According to rev-vdW-DF2, CrCo3Tl2Se4 (P-4m2) (remark: doubtful) has a unit cell volume of 202.3 Å³ and a number of atoms in the cell of 10.
According to PBEsol, Au3Sb (Pm-3m) has a cell volume V of 75.31 Å³, a number of formula units Z of 1 and a volume per atom of 18.83 Å³.
According to r²SCAN, CoRuAs4 (C2/m) has a cell volume (24 atoms) of 386.4 Å³.
At the r2SCAN-L level, GaBNP (P3m1) shows a unit-cell volume of 47.41 Å³ and a number of formula units Z of 1.